First-principles data

a learned potential, quasi-harmonic to first order, at constant pressure, on a structure that the potential relaxed and DFT didn't run on BiDyRh (P-62m) finished: heat capacity at constant pressure at 300 K by a learned potential = 75.0 J/(mol K)
a learned potential, harmonic, on a structure that the potential relaxed and DFT didn't run on FeLi2O4Si (P2_1) finished: upper-to-lower edge frequency ratio of the lowest phonon band gap (machine-learning potential, 1 if no gap) = 1.24, EZP (ML potential) = 83.0 meV atom⁻¹, vibrational entropy at 298 K from a machine-learning potential = 121.6 J/(mol K)
PET-OMAD-S (machine-learned potential) run on BiPtSe (P2_13) finished: wavenumber of the lowest-lying optical phonon at the Brillouin zone centre (negative if imaginary) = 52.78 cm^-1, average linear CTE at 300 K = 9.643 ppm/°C, thermodynamic Grüneisen parameter γth at 300 K = 1.609, molar heat capacity at constant pressure and 300 K = 73.68 J/(mol K), S_298.15 = 126.45 J/(mol K)
DFT-PBEsol run on CaSe (P6_3/mmc) finished: S_298.15 = 72.32 J/(mol K); vs observed: CaSe (Fm-3m): standard entropy = 67 J/(mol K) (single crystal, 298 K)
PET-MAD, by thermodynamic integration run on Al4IrRh3 (I4/mmm) finished: melting temperature from a universal interatomic potential = 2490 K, melting enthalpy ΔHm from a foundation-model potential = 392.8 kJ/mol, volume change on melting (universal potential) = 11.9 %
DFT-PBEsol run on MoHfC2 (P-3m1) finished: S_298.15 = 85.60 J/(mol K)
DFT-PBEsol run on InGaN2 (I-42d) finished: wavenumber of the lowest-lying optical phonon at the Brillouin zone centre (negative if imaginary) = 137.6 cm^-1, average linear CTE at 300 K = 3.860 ppm/°C, thermodynamic Grüneisen parameter γth at 300 K = 0.787, molar heat capacity at constant pressure and 300 K = 75.24 J/(mol K), S_298.15 = 79.16 J/(mol K)
PET-OMAD-S (machine-learned potential) run on LiAlTe2 (I-42d) finished: wavenumber of the lowest-lying optical phonon at the Brillouin zone centre (negative if imaginary) = 44.17 cm^-1, average linear CTE at 300 K = 12.94 ppm/°C, thermodynamic Grüneisen parameter γth at 300 K = 0.874, molar heat capacity at constant pressure and 300 K = 91.80 J/(mol K), S_298.15 = 142.80 J/(mol K)